Simulation summary

| crystal | symmetry | method | phonon entropy at 50 K [J/(mol K)] | phonon entropy at 100 K [J/(mol K)] | phonon entropy at 200 K [J/(mol K)] | phonon entropy at 298 K [J/(mol K)] | phonon entropy at 600 K [J/(mol K)] | phonon entropy at 1000 K [J/(mol K)] |
|---|---|---|---|---|---|---|---|---|
| rhombohedral Cu₂ZnO₄ | R3m | r2SCAN meta-GGA | 5.6 | 27.3 | 82.6 | 132.3 | 239.4 | 325.5 |
| CoSn2 | I4/mcm | r2SCAN meta-GGA | 12.6 | 42.0 | 86.1 | 114.3 | 165.6 | 203.7 |
| monoclinic NaSrBO₃ | P2₁/c | r2SCAN meta-GGA | 7.8 | 32.4 | 82.8 | 122.4 | 206.4 | 276.6 |
| half-Heusler MgPtSb | F-43m | r2SCAN meta-GGA | 13.8 | 40.5 | 81.9 | 109.5 | 160.2 | 198.3 |